DFT results

[PET-OMAD-S (machine-learned potential)] Bi3Sn2In3Au7 [P3m1, #156]: unit cell volume = 355.5 Å³, number of atoms in the cell = 15
[r2SCAN] AgLa2Y [P4mm]: volume of the unit cell (Z = 1) = 123.9 Å³
[PBEsol] BiZr6Ti [P3, #143]: volume of the unit cell (Z = 3) = 519.6 Å³
[HSE06+D3] monoclinic GaTe [C2/m, #12]: conventional cell volume = 684.7 Å³, number of formula units Z = 12, volume per atom = 28.53 Å³